TiTaNbIr [F-43m] by r²SCAN → nearest-neighbour Ta–Nb distance 2.76 Å, nearest-neighbour Ti–Ir distance 2.76 Å, nearest-neighbour Ti–Nb distance 2.76 Å
hexagonal Nb₅N₆ (10-10) on a cubic SrSe (100) substrate, lattice match 2 by r²SCAN+rVV10 → minimum atom–atom distance between film and substrate 2.59 Å, interface dipole potential 1.29 eV
V2CrAl [P4/mmm] by r²SCAN → N(EF) 0.44 per eV per atom
Pb₂CdUO₆ [P2₁/c, monoclinic], p-type transport by r²SCAN+SOC → peak τ-scaled power factor σS²/τ at 300 K 9.8 ×10¹⁰ W/(m K² s), peak τ-scaled power factor σS²/τ at 600 K 16 ×10¹⁰ W/(m K² s)
La₄Mg₃Fe₂ [P2/m, monoclinic] by r²SCAN → iron electric field gradient (Vzz) -3.38 ×10²¹ V/m², EFG asymmetry parameter η at the Fe site 0.42
PbMgMn₂Cl₈ [P2/m, monoclinic] by r²SCAN+U+rVV10 → CBM effective mass 6.10 m₀
SrMg₂Cu₂Sn₂ [R-3m, rhombohedral] by r²SCAN → mean imaginary part of the interband dielectric function from 800 to 2500 nm 5.6
CrRu₅Ir₆ [Cmmm, orthorhombic] by r²SCAN → maximum integrated spin magnetization within an atomic sphere 2.48 μB
Al₂O₃ [Pnnm, orthorhombic] by r²SCAN → c-axis hole effective mass 0.81 m₀, hole effective mass along [010] 39 m₀
BaGd₂NiO₅ [Immm, orthorhombic] by r²SCAN (remark: doubtful: it includes the strain energy of another functional's geometry) → E_form -3.0 eV per atom
MnBr3 [R-3], spins alternating (10-10) planes by r²SCAN+rVV10 → calculated density 4.474 g/cm³, average nearest-neighbor distance 2.433 Å
UW4C4 [P4/m] by r²SCAN → calculated density 15.4 g/cm³
Zr₂TaNbGe₂ [Immm, orthorhombic] by r²SCAN → reflectance (λ = 450 nm) 49 %, reflectance (λ = 550 nm) 57 %, reflectance (λ = 633 nm) 53 %, reflectance (λ = 650 nm) 53 %
TlCdSbBr₆ [P312, trigonal], (11-20) facet, 3.6 Å thick film by r²SCAN → surface energy per unit area 0.2 J m⁻²
YCo2P2 [P4/nmm] by r²SCAN → reflectance (λ = 450 nm) 43 %, reflectance (λ = 550 nm) 46 %, reflectance (λ = 633 nm) 44 %, reflectance (λ = 650 nm) 44 %
Be₃Sb₂ [Ia-3, cubic], non-spin-polarized by HSE06+D3 → calculated band-gap energy 0.2 eV
Y3Mg3AuAl2 [P-62m] by r²SCAN → CIELAB lightness L* 84, CIELAB a* -4, b* value 8, chroma C* 9
SiSe [Cmc2₁, orthorhombic] by MVS → CBM effective mass 0.39 m₀
PdSO₄ [C2/c, monoclinic] by r²SCAN → calculated density 3.94 g/cm³, energy above the convex hull of competing phases 9 meV per atom, atomisation energy per atom 4.13 eV per atom
MgS₂O₇ [P-1, triclinic], N incorporated on the O sublattice (NO), 2i site at (0.22, 0.52, 0.86), under the growth conditions most favorable for the defect by r²SCAN with HSE06 band edges → midgap formation energy 2.10 eV
Tl₅PS₄Br₂ [Amm2, orthorhombic] by r²SCAN+rVV10 shifted to the HSE06 gap → refractive index in the long-wavelength limit 2.45, clamped-ion dielectric permittivity ε(∞) 6.03, refractive index at 589 nm 2.68, Δn (long-wavelength limit) 0.128, Δn(589 nm) 0.215, threshold energy for direct absorption of 1 per micrometer 2.45 eV
CeAuAsO [P4/nmm, tetragonal] by r²SCAN → maximum integrated spin magnetization within an atomic sphere 0.33 μB
BaZn2 [Imma] by r²SCAN+rVV10 → density of states within about 0.4 eV of the Fermi energy 0.626 states/eV per atom
rock-salt NdTe (100) on a cubic SrO (100) substrate by r²SCAN+rVV10 → minimum atom–atom distance between film and substrate 2.25 Å, interface dipole potential 2.13 eV
Hf2Ni2AlBi [I-42d] by r²SCAN → bulk elastic modulus 130 GPa
Y₂Sc [I4/mmm, tetragonal] by r²SCAN → atomic volume 31 Å^3/atom
C₁₅H₁₈O₅S₂ [Cc, monoclinic] by r²SCAN+rVV10 → electron occupation of the 2p subshell per carbon atom 2.9, occupied C 2p band centre relative to the VBM -4.62 eV, electron occupation of the 1s subshell per hydrogen atom 0.7, occupied H 1s band centre relative to the VBM -5.03 eV, electron occupation of the 2p subshell per oxygen atom 4.7, occupied O 2p band centre relative to the VBM -3.41 eV
Y₂FeCo₃ [R-3m, rhombohedral] by N12 → calculated band-gap energy 0.0 eV
MgGeN₂ [I-42d, tetragonal] by r²SCAN → highest phonon frequency ω_max 818 cm⁻¹, ωLO,max at Γ 818 cm⁻¹, average phonon frequency 445 cm⁻¹, Debye temperature ΘD based on the mean phonon frequency ⟨ω⟩ 854 K, maximum phonon gap width Δω_max 43 cm⁻¹, ZPVE 82.8 meV per atom
Cd₂GeSiP₄ [I-4, tetragonal], Sb incorporated on the Ge sublattice (SbGe) by r²SCAN with HSE06 band edges → emission linewidth at 300 K for hole capture by the 0 charge state 0.29 eV
HgGa₂GeAs₄ [I-42m, tetragonal] by r²SCAN+rVV10 → net magnetization 0.0 μ_B/atom
VCrBC [Cmcm] by r²SCAN → atomic volume 9 Å^3/atom